Simulation summary

GdIrO3 (space group Cmcm)
functional: r2SCAN
unit-cell volume (Z = 4): 232.6 Å³